Q: What does r2SCAN give for trigonal SrMg2S3 (P-3m1, #164)?
A: The conduction-band effective mass is 0.50 m_0.

Task: estimate the r2SCAN result for Sc3ZnGa2 (P-3m1).
Answer: theoretical density 5.08 g/cm3, E_compound − E_competing phases 22 meV atom⁻¹, cohesive energy per atom 3.79 eV/atom and total DOS at the Fermi energy 0.52 per eV per atom

Q: What does r²SCAN+rVV10 give for LaBr2F (P63/mmc)?
A: The VB1–VB2 splitting is 0.20 eV.

Q: What does PET-OMAD-S (machine-learned potential) give for rhombohedral InGa3N3As (R3m, #160) (remark: without LO-TO splitting)?
A: The highest Γ-point phonon frequency is 665 cm⁻¹.

Task: estimate the r2SCAN result for orthorhombic Zn2InGa5 (Immm, #71).
Answer: average Bader volume per Zn atom 16.2 Å³, average Bader volume per In atom 24.3 Å³ and average Bader volume per Ga atom 18.3 Å³

Q: What does r2SCAN give for AcScZn2Al2 (P-3m1)?
A: The electric field gradient (EFG) Vzz at zinc nuclei is 4.34 ×10²¹ V/m², the Zn quadrupolar asymmetry parameter ηQ is 0.00, the absolute value of eQV_zz/h at the zinc nucleus is 12.8 MHz, the highest-frequency Zn NQR line is 3.84 MHz, the electric field gradient (EFG) Vzz at aluminum nuclei is 1.67 ×10²¹ V/m² and the Al quadrupolar asymmetry parameter ηQ is 0.00.

Task: estimate the r²SCAN+rVV10 result for monoclinic YPSe3 (Pc, #7).
Answer: mean atomic volume 25 Å³/atom

Q: What does r2SCAN give for La5Pb3As (P63/mcm)?
A: The worst-axis ρ0λ is 397 ×10⁻¹⁶ Ω m².

Task: estimate the r2SCAN result for cubic LaAl7 (Fm-3m, #225).
Answer: real dielectric function ε1(633 nm) -14 and imaginary dielectric function ε2(633 nm) 33

Q: What does rVV10+SOC give for cubic MgPdCuGa (F-43m, #216)?
A: The wavenumber of the lowest-lying optical phonon at the Brillouin zone centre (negative if imaginary) is 103.6 cm⁻¹.

Q: What does r2SCAN give for orthorhombic TaFeSi (Pnma, #62)?
A: The Ta 5d partial density of states at the Fermi level per eV per Ta atom is 0.64, the Fe 3d partial density of states at the Fermi level per eV per Fe atom is 0.87 and the Si 3p partial density of states at the Fermi level per eV per Si atom is 0.10.

Task: estimate the HSE06 result for the Be_{Pt} defect in 1T-PtTe2 (on 1 of 9 sublattice sites).
Answer: electronic density of states near the Fermi level (within about 0.4 eV) 0.249 states/eV per atom

Task: estimate the r²SCAN + SOC result for monoclinic RbK3Cu2P2 (Pm, #6).
Answer: valence-band spin splitting 0.00 meV and energy separation of the spin-split conduction bands 0.00 meV

Q: What does PBEsol+DMFT give for tetragonal IrRhCo2Al4 (P4/mmm, #123)?
A: The largest lasting magnetic moment of any d shell in the paramagnetic regime is 0.247 Bohr magnetons, the largest instantaneous d-shell magnetic moment is 1.360 Bohr magnetons and the quasiparticle mass enhancement factor m*/mb is 1.421.

Q: What does PET-MAD-S 1.6+D3(BJ) (machine-learned potential) give for monoclinic Hf2SnS5Se (Cm, #8)?
A: The bulk elastic modulus is 34 GPa.

Task: estimate the HSE06 + SOC result for holes in Al2SiO4F2 (Pnma).
Answer: Seebeck coefficient (1e+18 cm⁻³ doping, 600 K) 724 uV/K, Seebeck coefficient (1e+19 cm⁻³ doping, 600 K) 526 uV/K, Seebeck coefficient (1e+20 cm⁻³ doping, 600 K) 329 uV/K and Seebeck coefficient (1e+21 cm⁻³ doping, 600 K) 144 uV/K